First-principles data

When Fm-3m YP(100) on P3121 IrGe4(10-10) is calculated with r²SCAN+rVV10, the work of separation is 1.43 J/m², the shortest distance across is 2.38 Å and the contact potential is -0.643 eV.
When Nb3Au(111) on a palladium(111) substrate is calculated with r²SCAN+rVV10, the work of separation is 4.66 J/m², the shortest distance across is 2.53 Å and the contact potential is -1.37 eV.
We ran r²SCAN+rVV10 on nickel carbide (01-12) on an AlGaN2(010) [wurtzite (10-10)] substrate (remark: this method failed a lab check: work of separation) and found that its work of separation is 2.65 J/m².
When YRh2(110) on a molybdenum(110) substrate is calculated with r²SCAN+rVV10, the work of separation is 4.52 J/m², the shortest distance across is 2.39 Å and the contact potential is -0.491 eV.